Calculated properties

* monoclinic MnC₂O₄·2H₂O: r2SCAN+U+rVV10 D_calc 2.45 g/cc, signed distance to the hull of all other phases (positive above) 49 meV/atom
* HgHfS2 in R-3m: r2SCAN+rVV10 bulk modulus B0 29 GPa
* PuF₄ in No. 42: DFT-r2SCAN D_calc 7.91 g/cc, signed distance to the hull of all other phases (positive above) -143 meV/atom, E_coh per atom 5.24 eV per atom; vs lab value: PuF4 (monoclinic, C2/c): density 7 g/cm³ (293 K)
* Y2C in R-3m, -3% biaxial strain in the (0001) plane: PET-MAD-S 1.6 (machine-learned potential) ΔE vs. the undeformed cell 22.05 meV/atom, mean in-plane stress σ∥ (positive = tensile) -5.442 GPa
* Hf₂SbN₂ in No. 139: DFT-PBE volume 17.8 Å³/atom
* MnCrO3 in Cc: r2SCAN+U D_calc 5.16 g/cc
* URh₂Ge₂ in No. 129: DFT-r2SCAN D_calc 10.98 g/cc, signed distance to the hull of all other phases (positive above) -25 meV/atom, E_coh per atom 5.53 eV per atom, D(EF) 0.79 per eV per atom
* Ca₂ReO₅(CN) in No. 1: r2SCAN+rVV10 lowest optical phonon frequency 101 cm^-1, ω_max(Γ) with LO–TO splitting 2147 cm^-1, summed width of the hyperbolic frequency windows 383 cm^-1, lowest polar phonon frequency 101 cm^-1